Computed values

Formula; Symmetry; Method; Result
scandium zirconium nitride Sc2Zr3N6; #12; r²SCAN; unit cell volume (22 atoms) 282.5 Å³
Ca4RuO6; R-3c; r²SCAN; unit cell volume (hexagonal axes, 66 atoms) 837.5 Å³
As2Se3; R-3m; PBE+D3(BJ); "unit cell volume (hexagonal axes) 335.7 Å³; number of atoms in the cell 15"
CsGdCdSe3; Cmcm; optB86b-vdW; "unit cell volume 752.6 Å³; number of formula units Z 4"
BiLa4O4I; #65; r²SCAN+rVV10; "unit cell volume 454.8 Å³; number of formula units Z 2"
strontium tin germanide SrSn2Ge2; #164; PET-MAD-S 1.6 (machine-learned potential); "unit cell volume (5 atoms) 139.9 Å³; volume per atom 27.97 Å³"
magnesium mercury telluride MgHgTe2; #166; r²SCAN; "unit cell volume (hexagonal axes, 12 atoms) 332.7 Å³; volume per atom 27.73 Å³"
GeO2; #46; revPBE+D3(BJ); unit cell volume (Z = 8) 451.8 Å³